RhSn2 [I4/mcm, no. 140] by r2SCAN+rVV10 => unit cell volume 233.4 Å³, number of atoms in the cell 12, volume per atom 19.45 Å³
Sc4GaSnN [Cmcm, no. 63] by r2SCAN => unit cell volume 548.8 Å³, number of atoms in the cell 28, volume per atom 19.60 Å³
Fe3AuN [Pm-3m] by r2SCAN => unit cell volume 58.45 Å³, number of formula units Z 1
ScSiS3 [R-3] by r2SCAN+D3(BJ) => unit cell volume (hexagonal axes) 630.7 Å³, number of atoms in the cell 30
Ba4SrMn5O15 [P4/mmm, no. 123] by PBE+U => unit cell volume 316.0 Å³, number of formula units Z 1
Mg3HgSSe3 [Amm2] by PBEsol => unit cell volume (16 atoms) 413.6 Å³
MgCdS2 [P-4m2, no. 115] by AM05 => unit cell volume (4 atoms) 97.14 Å³, volume per atom 24.29 Å³
CaAuSb [P63mc, no. 186] by PBEsol => unit cell volume 142.5 Å³, number of formula units Z 2
Ag2TaNbO6 [R3, no. 146] by PET-OMat-S (machine-learned potential) => unit cell volume (hexagonal axes, 30 atoms) 378.2 Å³, volume per atom 12.61 Å³
B2 CoAl [Pm-3m] by PBEsol => unit cell volume (2 atoms) 22.49 Å³
2H-ScCuO2 by mBEEF => unit cell volume (8 atoms) 104.4 Å³, volume per atom 13.05 Å³
hcp Sc by LDA => unit cell volume 45.08 Å³, number of atoms in the cell 2, volume per atom 22.54 Å³
RuB [F-43m, no. 216] by r2SCAN => unit cell volume 101.9 Å³, number of formula units Z 4
CdMg3O4 [P3m1] by MACE-MPA-0 (machine-learned potential) => unit cell volume 106.0 Å³, number of formula units Z 1
Sc4Ir2Si [R-3m, no. 166] by MACE-MPA-0 (machine-learned potential) => unit cell volume (hexagonal axes) 395.5 Å³, number of atoms in the cell 21
Zr2AuAg [Pmm2] by r2SCAN => unit cell volume 78.34 Å³, number of formula units Z 1